DFT results

Ba2BiSbO6 [C2/m] / GGA-PBEsol / volume of the unit cell: 311.0 Å³ / number of atoms in the cell: 20
beta-brass (CuZn) [Pm-3m] / LDA / cell volume V (Z = 1): 23.62 Å³ / volume per atom: 11.81 Å³
B11 TiAg / PET-MAD-S 1.6 (machine-learned potential) / unit cell volume: 68.91 Å³ / number of atoms in the cell: 4 / volume per atom: 17.23 Å³
Pb2SnSe3 [Immm] / LDA / cell volume V (12 atoms): 319.2 Å³